First-principles data

Task: estimate the r²SCAN+rVV10 result for a TaC(100) [Fm$\bar{3}$m]/CaSc$_2$O$_4$(001) [Pnma] stack.
Answer: minimum distance across the interface d$_{min}$ 2.10 Å and interface dipole potential 0.77 eV

Task: estimate the PBEsol result for tetragonal ordered PdNi$_2$Zn$_{0.5}$Cd$_{2.5}$ in I4/mmm (P = 1.5 GPa).
Answer: density of states within about 0.4 eV of the Fermi energy 0.409 states/eV per atom

Q: What does PET-OMat-S (machine-learned potential) give for tetragonal ordered AlP$_{0.25}$As$_{0.5}$Sb$_{0.25}$ in I$\bar{4}$2m (+2% uniaxial deformation along [100])?
A: The elastic strain energy is 2.147 meV/atom and the σ (uniaxial, tension positive) is 1.434 GPa.

Task: estimate the WC result for tetragonal CdZnPbBeS$_4$ in I$\bar{4}$.
Answer: formation enthalpy -0.7 eV atom⁻¹

Q: What does r2SCAN give for the rhombohedral ZnCo$_4$Si$_3$(10$\bar{1}$1) surface in R3 (top layer CoSi, then CoSi and Co)?
A: The electron work function is 4.6 eV.

Q: What does r²SCAN+rVV10 give for monoclinic Bi$_9$I$_2$ in P2$_1$/m?
A: The unscreened Drude plasma energy is 2.19 eV, the minimum unscreened plasma energy over polarizations is 1.42 eV, the position of the lowest plasmon resonance is 15.00 eV, the solar absorptance α$_s$ (opaque) is 48 %, the T$_{vis}$ of a 10 nm film is 14 % and the hyperbolic bandwidth is 0.00 eV.

Q: What does r²SCAN+rVV10 with HSE06 band edges give for V$_{S}$ in orthorhombic Cs$_3$AsS$_4$ in Pnma (4c site (0.21, 0.25, 0.75), most favorable growth conditions for this defect) (remark: further charges may be stable; From another starting structure this defect rearranged the whole cell, so a lower form exists, its energies are upper limits, and its levels may be wrong)?
A: The defect formation enthalpy with the Fermi energy at midgap is 0.18 eV.

Q: What does r2SCAN give for the α-ErLiO$_2$(103) surface (top layer Er, then O) (remark: 4f levels left out)?
A: The depth of empty surface states below the conduction band minimum is 1.72 eV and the average surface stress (f$_{xx}$ + f$_{yy}$)/2 (positive in tension) is 0.5 N/m.

Task: estimate the r2SCAN result for hexagonal Pb$_3$La$_5$C in P6$_3$/mcm.
Answer: unit-cell parameter a 9.571 Å and unit-cell edge length c 7.074 Å

Q: What does G₀W₀@r²SCAN (with r²SCAN's spin-orbit coupling added) give for orthorhombic Hf$_2$Sr$_3$O$_7$ in Ccce?
A: The calculated G0W0+SOC direct band gap is 6.20 eV and the lowest direct bandgap relative to the fundamental bandgap (one-shot GW with spin-orbit interaction) is 0.01 eV.

Q: What does HSE06 give for La2Ni2O7 in Fd-3m?
A: The calculated minimum direct band gap is 1.397 eV.

Q: What does r2SCAN give for tetragonal PaKCs$_2$F$_8$ in I$\bar{4}$m2?
A: The hull distance is 20 meV/atom, the cohesive energy is 4.93 eV atom⁻¹, the theoretical density is 4.59 g/cm^3 and the E$_{form}$ (SOC) is -3.639 eV atom⁻¹.

Task: estimate the r2SCAN result for the L10 PtV(101) surface (top layer PtV, then PtV).
Answer: E$_{surf}$ 2.3 J/m2

Q: What does Boltzmann equation in the hybrid HSE06, with Ca's mass set to 11.6 give for monoclinic Ga$_2$Ca$_3$P$_4$ in C2/c (temperature: 300, mass of: Ca, mass: 11.6)?
A: The average κ$_L$ at 300 K (HSE06 BTE, one element's mass modified) is 2.43 W/m·K, the largest eigenvalue of the κ$_l$ tensor at 300 K (Peierls–Boltzmann equation, HSE06, mass of one species rescaled) is 2.74 W/m·K, the lowest directional κ$_L$ at 300 K from the HSE06 phonon Boltzmann transport equation with one element's mass modified is 1.89 W/m·K, the κ$_{ph}$ along the most conductive direction divided by κ$_{ph}$ along the least conductive at 300 K (Peierls–Boltzmann equation, HSE06, one element's mass artificially changed) is 1.45, the directionally averaged lattice thermal conductivity of the isotopically pure crystal at 300 K from the Boltzmann transport equation using HSE06, with an altered atomic mass for one element is 2.44 W/m·K and the mean relative phonon linewidth at 300 K (BTE, HSE06, one element's mass changed) is 2.44 %.

Task: estimate the r²SCAN and HSE06 result for half-Heusler BiNiGd (remark: signs depend on the cell's orientation).
Answer: piezoelectric constant e$_{14}$ 0.19 C m⁻²

Q: What does r2SCAN give for orthorhombic PtRhVNb in Pmmm?
A: The modulus of the vanadium nuclear quadrupole coupling e²Qq/h is 0.752 MHz and the V NQR frequency ν$_{NQR}$ (highest line) is 0.160 MHz.

Q: What does r²SCAN+U give for orthorhombic Mn$_2$Ca$_3$O$_7$ in Cmcm?
A: The formation enthalpy is -2.7 eV atom⁻¹.

Task: estimate the r2SCAN result for monoclinic InCoLa$_3$ in C2/m.
Answer: La 5d projected DOS at the Fermi level (states/eV per La atom) 0.73, La 4f projected DOS at the Fermi level (states/eV per La atom) 0.086, Co 3d projected DOS at the Fermi level (states/eV per Co atom) 0.34, In 5s projected DOS at the Fermi level (states/eV per In atom) 0.039 and In 5p projected DOS at the Fermi level (states/eV per In atom) 0.48

Q: What does r2SCAN give for V6InSb in Pm-3?
A: The V 3d orbital occupancy per atom is 4.0, the DOS-weighted average of E − E$_F$ over occupied V 3d states is -1.63 eV, the In 5s orbital occupancy per atom is 1.2, the DOS-weighted average of E − E$_F$ over occupied In 5s states is -6.82 eV, the In 5p orbital occupancy per atom is 2.9 and the DOS-weighted average of E − E$_F$ over occupied In 5p states is -2.76 eV.

Task: estimate the HSEsol result for monoclinic HfScBaSbS$_6$ in Pc.
Answer: mean atomic volume 24 Å³ per atom

Task: estimate the r²SCAN+rVV10 result for a GaP(110) [F$\bar{4}$3m]/Bi$_2$O$_2$Se(103) [I4/mmm] stack.
Answer: work per unit area to separate the interface into two free surfaces 0.80 J/m2, minimum distance across the interface d$_{min}$ 1.65 Å and interface dipole potential 0.81 eV

Q: What does r²SCAN+rVV10 with HSE06 band edges give for BaSe(100) [Fm$\bar{3}$m] on RbLuO$_2$(10$\bar{1}$1) [R$\bar{3}$m], lattice match 2?
A: The valence band offset of BaSe with respect to RbLuO$_2$ is 1.35 eV and the conduction band offset of BaSe with respect to RbLuO$_2$ is -1.15 eV.

Task: estimate the r²SCAN+U result for monoclinic PtNiCa$_2$O$_6$ in C2/m.
Answer: K$_0$ 141 GPa

Q: What does r²SCAN+rVV10 give for rhombohedral ZrSc$_3$Cs$_3$S$_8$ in R$\bar{3}$m?
A: The electron DOS mass m$_{de}$ is 0.63 m₀, the conduction band effective density of states N$_c$ at 300 K is 1.2e+19 cm^-3, the energy difference between the first and second conduction bands is 0.24 eV, the hole effective mass m$_h$* is 0.74 m₀, the hole DOS mass m$_{dh}$ is 2.0 m₀ and the effective density of states in the valence band at 300 K is 7.3e+19 cm^-3.

Q: What does r²SCAN+rVV10 give for orthorhombic Bi$_4$Y$_3$La in Cmmm?
A: The N(E$_F$) is 0.11 per eV per atom.

Q: What does HSE06 give for Ir$_{Si}$ in glassy Si$_4$N$_2$O$_5$ (remark: this method missed its lab check in oxides; a learned potential made the glass; HSE06 spreads holes too much in silica)?
A: The standard deviation of the vertical +1 → 0 trap level above the valence band edge, taken over sites is 0.45 eV, the standard deviation of the vertical 0 → -1 trap level above the valence band edge, taken over sites is 0.36 eV, the standard deviation of the vertical -1 → 0 trap level above the valence band edge, taken over sites is 0.54 eV and the standard deviation of the vertical -2 → -1 trap level above the valence band edge, taken over sites is 0.50 eV.

Q: What does r2SCAN give for the tetragonal Al$_4$W$_2$Ca(110) surface in I4/mmm?
A: The E$_{surf}$ is 1.7 J/m2.

Task: estimate the r2SCAN result for monoclinic Pd$_2$RuLa$_8$C in P2/m.
Answer: La 5d orbital occupancy per atom 2.0, DOS-weighted average of E − E$_F$ over occupied La 5d states -1.62 eV, La 4f orbital occupancy per atom 0.2, DOS-weighted average of E − E$_F$ over occupied La 4f states -1.81 eV, Ru 4d orbital occupancy per atom 7.4 and DOS-weighted average of E − E$_F$ over occupied Ru 4d states -2.29 eV

Task: estimate the r2SCAN result for InAsO4 in P21/c.
Answer: theoretical density 6.53 g/cm^3, formation energy with respect to competing phases 98 meV/atom and cohesive energy 4.27 eV atom⁻¹

Task: estimate the r²SCAN+rVV10 result for trigonal ordered SnS$_{1.5}$Se$_{0.25}$Te$_{0.25}$ in P3m1 (remark: doubtful: two programs disagree under rev-vdW-DF2).
Answer: unit-cell edge length c 24.44 Å

Q: What does r2SCAN give for the (0001) surface of hexagonal NiSe in P63/mmc (ending in half a plane of Se over Ni)?
A: The electron work function is 5.4 eV.

Task: estimate the r²SCAN+rVV10 result for hexagonal GaNiTe$_2$ in P$\bar{6}$m2.
Answer: formation enthalpy -0.3 eV atom⁻¹